DFT results

Task: estimate the r2SCAN+U result for MgNi4O8 (space group R-3m, #166) (evaluated at temperature T = 300 K).
Answer: κph 33 W m⁻¹ K⁻¹, isotopically pure κph 34 W m⁻¹ K⁻¹, κ_lat (grain size 100 nm) 17 W m⁻¹ K⁻¹, phononic thermal diffusivity 12 mm²/s, CV/V 2.74 MJ/(m³ K) and heat-capacity-weighted anharmonic linewidth (% of frequency) 0.64

Q: What does HSE06 + SOC give for valence-band holes in AgZn2InTe4 (space group I-42m, #121)?
A: The peak relaxation-time-normalized power factor at 300 K is 5.6 ×10¹⁰ W/(m K² s), the peak relaxation-time-normalized power factor at 600 K is 16 ×10¹⁰ W/(m K² s) and the peak relaxation-time-normalized power factor at 900 K is 30 ×10¹⁰ W/(m K² s).

Task: estimate the DFT (r2SCAN) result for HfNb (space group Imma, #74).
Answer: small-sphere absorption in water over the 400–700 nm range 15 μm²/μm³ and small-sphere absorption in water over the 700–1350 nm range 4.3 μm²/μm³

Task: estimate the HISS result for the (110) surface of MgHN (space group Ama2) (3.5 Å film).
Answer: calculated smallest valence-to-conduction band gap at the same k-point 3.717 eV

Q: What does DFT (r2SCAN) give for Sr2Ag2MgO2Se2 (space group I4/mmm, #139)?
A: The θD from the mean sound velocity is 332.7 K.

Q: What does r2SCAN shifted to the HSE06 gap give for Lu3AgO6 (space group P-1)?
A: The index of refraction at 589 nm along a principal axis tilted 34° from a is 2.05, the principal index of refraction at λ = 589 nm with vibration direction 25° from c is 2.69 and the index of refraction at 17° to the b-axis for a wavelength of 589 nm is 2.76.

Q: What does r2SCAN+U+rVV10 shifted to the HSE06 gap give for Fr3Mn2Br7 (space group I4/mmm, #139)?
A: The n⊥c (λ = 589 nm) is 1.89 and the index of refraction along c at a wavelength of 589 nm is 1.88.

Task: estimate the r2SCAN + SOC result for LiScCr2O8 (space group I-4m2).
Answer: spin splitting ΔEVB 0.00 meV and spin splitting ΔCB 0.00 meV

Task: estimate the r2SCAN+U result for Fe(SeO4)F (space group C2/c, #15).
Answer: ΔHf -1.3 eV/atom

Q: What does DFT (r2SCAN) give for CsCl-type MgPd?
A: The ΔHf is -0.7 eV/atom.

Task: estimate the MACE-MPA-0 (machine-learned potential) result for BaZrSiO5 (space group C2/c, #15).
Answer: ΔHf -3.2 eV/atom

Q: What does DFT (r2SCAN) give for BaB12H12 (space group P31c) (at 600 K)?
A: The frequency at which the normalised accumulated lattice thermal conductivity for 100 nm crystallites reaches 50% is 43 cm-1 and the frequency at which the normalised accumulated lattice thermal conductivity for 100 nm crystallites reaches 90% is 76 cm-1.

Task: estimate the PET-OMat-S (machine-learned potential) result for ordered PdIrSi0.75Ge0.25 (space group I4mm, #107).
Answer: lowest zone-center optical phonon frequency (negative if imaginary) -41.68 cm-1

Task: estimate the DFT (PBEsol) result for TiCuAl4 (space group P4/mmm, #123).
Answer: ρ(300 K) 21 μΩ-cm

Task: estimate the DFT (r2SCAN) result for beta-Li3N.
Answer: mh* (ab plane) 1.6 m_e and effective mass of holes in the c direction 3.6 m_e

Q: What does DFT (PBEsol) give for Nb3In (space group P4/mmm) (remark: doubtful)?
A: The average band velocity magnitude at EF is 3.229 10⁵ m/s and the Drude plasma energy ħω_p along the c axis is 3.312 eV.